Calculated properties

formula  space group  theory  remark  result
anti-CdI2-type tantalum hemicarbide  -  HSE06 with spin–orbit coupling  -  Seebeck coefficient at zero doping and T = 300 K -33 uV/K; Seebeck coefficient at zero doping and T = 600 K -60 uV/K; Seebeck coefficient at zero doping and T = 900 K -78 uV/K
Cd$_4$BeTe$_5$  No. 82  r²SCAN with spin–orbit coupling  -  Seebeck coefficient at zero doping and T = 900 K -474 uV/K
MgHg$_2$Te$_3$  No. 9  HSE06 with spin–orbit coupling  -  intrinsic S(600 K) along the σ$_{max}$ axis -464 uV/K; intrinsic S(900 K) along the σ$_{max}$ axis -304 uV/K; thermoelectric power of the undoped crystal along its second-best conducting axis at 600 K -463 uV/K; thermoelectric power of the undoped crystal along its second-best conducting axis at 900 K -301 uV/K; S (undoped, third-best conducting axis, 600 K) -463 uV/K; S (undoped, third-best conducting axis, 900 K) -304 uV/K
Ag2HgSnTe2S2  Fmm2  r²SCAN with spin–orbit coupling  The undoped crystal's own electrons and holes change the coefficient by 10 μV/K or more up to 10¹⁹ per cm³ at 300 K, up to 10²⁰ at 600 K and up to 10²⁰ at 900 K, and the second set's often at heavier doping and lower temperature too. Those values, of which some even have their sign reversed, hang on the overlap, and on giving electrons and holes the same relaxation time. r2SCAN can close a real gap. HSE06 gives these bands a gap of 0.29 eV  Seebeck coefficient at zero doping and T = 300 K 0 uV/K; Seebeck coefficient at zero doping and T = 600 K -12 uV/K; Seebeck coefficient at zero doping and T = 900 K -22 uV/K